{"compound": "BeCu2GeS4", "space_group": "#82", "method": "DFT (r2SCAN)", "bulk modulus K [GPa]": 89}
{"compound": "Mg2N2Zn", "space_group": "#12", "method": "DFT (r2SCAN)", "bulk modulus K [GPa]": 101}
{"compound": "B6CHf7N2", "space_group": "#65", "method": "DFT (r2SCAN)", "bulk modulus K [GPa]": 242}
{"compound": "ScFeIn5", "space_group": "P4/mmm", "method": "DFT (r2SCAN)", "bulk modulus K [GPa]": 68}
{"compound": "AsCuLi2", "space_group": "#194", "method": "DFT (r2SCAN)", "bulk modulus K [GPa]": 57}
{"compound": "C5H8BrIN2OTe", "space_group": "#2", "method": "SevenNet-l3i5+D3(BJ) (machine-learned potential)", "bulk modulus K [GPa]": 16}
{"compound": "Co2Mn3S8", "space_group": "#12", "method": "DFT (r2SCAN)", "bulk modulus K [GPa]": 56}
{"compound": "Ru2SbSc", "space_group": "#225", "method": "r2SCAN+rVV10", "bulk modulus K [GPa]": 205}
{"compound": "LiI (lithium iodide)", "space_group": "#225", "system": "using the r2SCAN-rVV10 relaxed structure", "method": "RPA", "bulk modulus K [GPa]": 22, "experiment": "bulk modulus = 19.2 GPa (rocksalt, 298 K, room-temperature data)"}
{"compound": "Mn2CrSe4", "space_group": "P-1", "method": "DFT (r2SCAN)", "bulk modulus K [GPa]": 57}
{"compound": "CuInMo2O8", "space_group": "#15", "method": "DFT (r2SCAN)", "bulk modulus K [GPa]": 134}
{"compound": "BCCoZr", "space_group": "#129", "method": "DFT (r2SCAN)", "bulk modulus K [GPa]": 243}
{"compound": "KNbS4", "space_group": "#15", "method": "r2SCAN+rVV10", "bulk modulus K [GPa]": 16}
{"compound": "GeRh3Zn2", "space_group": "#65", "method": "DFT (r2SCAN)", "bulk modulus K [GPa]": 204}
{"compound": "CuV2Zn", "space_group": "#99", "method": "DFT (PBEsol)", "bulk modulus K [GPa]": 161}
{"compound": "AgSe4Ti2", "space_group": "#10", "method": "DFT (r2SCAN)", "bulk modulus K [GPa]": 54}
{"compound": "FeGa", "space_group": "P4/mmm", "method": "DFT (r2SCAN)", "bulk modulus K [GPa]": 142}
{"compound": "CuMg3Y4", "space_group": "#123", "method": "DFT (r2SCAN)", "bulk modulus K [GPa]": 48}
{"compound": "β-TeI", "space_group": "C2/m", "method": "r2SCAN+rVV10", "bulk modulus K [GPa]": 15}
{"compound": "Mn23Th6", "space_group": "#225", "method": "DFT (r2SCAN)", "bulk modulus K [GPa]": 68}
{"compound": "B2 RuAl", "space_group": "Pm-3m", "method": "DFT (r2SCAN)", "bulk modulus K [GPa]": 223, "experiment": "bulk modulus = 208 GPa"}
{"compound": "BaHI (barium hydride iodide)", "space_group": "#129", "method": "r2SCAN+rVV10", "bulk modulus K [GPa]": 30}
{"compound": "Ag2AlSr", "space_group": "#166", "method": "DFT (r2SCAN)", "bulk modulus K [GPa]": 48}
{"compound": "Ti4Fe7Ge6", "space_group": "Im-3m", "method": "DFT (r2SCAN)", "bulk modulus K [GPa]": 126}